We ran r2SCAN+U on FeLaCaO4 [I4mm, No. 107] and found that its volume is 13 A^3/atom. When HfCuF6 [C2/m, No. 12] is calculated with r2SCAN, the hull distance is 47 meV/atom, the E_coh per atom is 5.13 eV/atom, the theoretical density is 4.72 g/cm³ and the formation energy with SOC is -3.186 eV/atom. We ran PET-OMAD-S (machine-learned potential) on LiHfCu4 [F-43m] and found that its formation energy from the elements is -0.1 eV/atom. We ran r2SCAN on Zn3B7O13F boracite (300 K) and found that its intragranular κ_lat along the a axis (grain size 100 nm) is 3.4 W/m·K, its intragranular κ_lat along the b axis (grain size 100 nm) is 3.4 W/m·K and its κL ∥ c (within one 100 nm grain) is 3.6 W/m·K. We ran a learned potential on amorphous Si58Sc19Y17Ti6 oxide and found that its mass per unit volume is 3.067 g/cm³, its number density n is 72.403 atoms/nm³ and its average cation coordination is 4.787. We ran r2SCAN+U on InMnF6 [P-1, No. 2] and found that its manganese 3d occupation number per atom is 4.7, its normalized first moment of the occupied Mn 3d projected density of states about the VBM is -3.81 eV, its indium 5s occupation number per atom is 0.4, its normalized first moment of the occupied In 5s projected density of states about the VBM is -6.48 eV, its indium 5p occupation number per atom is 0.5 and its normalized first moment of the occupied In 5p projected density of states about the VBM is -4.78 eV. When Hf2NiAs [P21/m] is calculated with r2SCAN, the interband contribution to ε2 at 3 eV is 13 and the interband contribution to ε2 at 5 eV is 12. When CuAgBaS2 [Cmme, No. 67] is calculated with r2SCAN, the electron Fröhlich parameter αe is 1.97, the binding energy of the electron polaron is 47 meV, the effective mass of the electron polaron is 0.91 m_0, the Fröhlich coupling constant α for holes is 2.03, the hole-polaron binding energy Eb is 48 meV and the effective mass of the hole polaron is 1.1 m_0. When Zn4Sr5Ba [P4/mmm, No. 123] is calculated with r2SCAN, the Ba 5d projected DOS at the Fermi level (states/eV per Ba atom) is 1.43, the Sr 4d projected DOS at the Fermi level (states/eV per Sr atom) is 0.74 and the Zn 3d projected DOS at the Fermi level (states/eV per Zn atom) is 0.004. When a Pmc2_1 InGaN2 (100) [wurtzite (11-20)]/F-43m ZnSe (100) junction is calculated with r2SCAN+rVV10, the W_sep is 1.54 J m⁻², the closest atomic contact across the interface is 1.92 Å and the interface dipole potential step ΔV is -0.07 eV. When Ca2FeTa2O8 [C2/c] is calculated with r2SCAN+U, the modulus of elasticity in shear is 43.2 GPa, the tensile modulus is 114 GPa, the Poisson coefficient is 0.32, the theoretical density is 6.42 g/cm³, the bulk modulus is 101 GPa and the universal anisotropy is 1.3. We ran r2SCAN on Ga2AgMgSr [Imm2, No. 44] and found that its silver 4d occupation number per atom is 9.8, its Ag 4d-band center vs. EF (occupied states) is -5.24 eV, its gallium 4s occupation number per atom is 1.4, its Ga 4s-band center vs. EF (occupied states) is -6.17 eV, its gallium 4p occupation number per atom is 2.8 and its Ga 4p-band center vs. EF (occupied states) is -2.27 eV. We ran r2SCAN+rVV10 on C6H4O2NBr [P-1, No. 2] and found that its electron effective mass along an axis tilted 12 degrees from [10−1] is 1.8 m_0, its electron effective mass along an axis tilted 9 degrees from [1−11] is 4.6 m_0 and its electron effective mass along an axis tilted 16 degrees from [110] is 13 m_0. When TaNb2Ru5B2 [P4/mbm] is calculated with r2SCAN, the abs(CQ) for Nb is 42.1 MHz, the highest-frequency Nb NQR line is 6.81 MHz, the EFG tensor eigenvalue Vzz for B is -0.14 ×10²¹ V/m², the quadrupole asymmetry parameter for boron is 0.41, the abs(CQ) for B is 0.136 MHz and the highest-frequency B NQR line is 0.070 MHz. When a neutral Ir antisite on the Mn site in SnIrMnTi [F-43m, No. 216] (32-atom cell, μi = μi(pure element)) is calculated with PBEsol (remark: doubtful), the energy of formation is 0.3 eV. When the (3-1-22) facet of Ti14Sr3N21 [P3, No. 143] is calculated with r2SCAN, the surface energy γ is 1.0 J m⁻². When C7H13ClOPdS [P-1, No. 2] is calculated with r2SCAN+rVV10, the elastic constant C11 is 22.9 GPa, the elastic constant C12 is 6.3 GPa, the elastic constant C13 is 10.9 GPa, the elastic constant C22 is 26.6 GPa, the elastic constant C23 is 9.9 GPa and the elastic constant C33 is 26.2 GPa. We ran r2SCAN on Ca2CoRhN2 [Pmmm] and found that its net magnetic moment μ is 0.0 Bohr magnetons per atom. When Sn2Pb3MgS6 [P3m1, No. 156] is calculated with r2SCAN, the theoretical density is 6.096 g/cm³, the mean nearest-neighbour (NN) spacing is 2.872 Å, the lattice parameter along the a axis is 4.083 Å, the cell parameter along the c axis is 20.29 Å and the mean distance d_avg of the 6 nearest atoms from the S site is 2.904 Å. We ran r2SCAN on Mo5VCu6AgO24 [P1, No. 1] and found that its electron mass 8° off the a-axis is 24 m_0. We ran r2SCAN on Pt2Yb5 [C2/c, No. 15] and found that its formation energy from the elements is -0.9 eV/atom. We ran HSE06 + spin-orbit coupling on electron carriers in 4H-AlN [P6_3mc, No. 186] and found that its maximum S²σ/τ at 300 K is 8.2 ×10¹⁰ W/(m K² s), its maximum S²σ/τ at 600 K is 23 ×10¹⁰ W/(m K² s) and its maximum S²σ/τ at 900 K is 48 ×10¹⁰ W/(m K² s). When EuF3 [Pnma, No. 62] is calculated with r2SCAN, the hole effective mass along c is 16 m_0, the hole effective mass along a is 31 m_0 and the hole effective mass along [010] is 46 m_0. When Se substituting for S (next to 1 Cd and 3 Hg) in MgCdHg3S5 [R3m] (1 in 20) is calculated with DD-PBE0, the theoretical largest energy gap near the Fermi level is 0.925 eV and the theoretical gap between the highest occupied and lowest unoccupied levels is 0.925 eV.